- AgLiCs2F6 [P-3m1]: r2SCAN electron mass m* in the basal (ab) plane 31 m_e
- Bi4FeAl7O18 [P2]: r2SCAN+U electron m* (∥ c) 42 m_e
- C38H30N2O2 [P-1]: r2SCAN+rVV10 electron m* at 6° relative to the a axis 5.3 m_e, me* at 6° from the (010) plane normal 36 m_e
- LiIO3 [Pna21]: r2SCAN electron mass parallel to the b-axis 0.91 m_e, electron m* (∥ c) 1.3 m_e, effective electron mass in the a direction 3.1 m_e
- CaSHCl [C2/m]: r2SCAN+rVV10 me* at 5° from c 0.71 m_e, electron mass parallel to the b-axis 1.1 m_e, electron eff. mass (5° off the (100) normal) 1.2 m_e
- BiYCa2O6 [R3]: r2SCAN electron mass m* in the basal (ab) plane 0.80 m_e, electron m* (∥ c) 0.75 m_e
- Rb3I2Br [P-3m1]: r2SCAN+rVV10 electron mass m* in the basal (ab) plane 0.37 m_e, electron m* (∥ c) 0.35 m_e
- SrBi3Fe3TiO12 [R3]: r2SCAN+U electron mass m* in the basal (ab) plane 9.7 m_e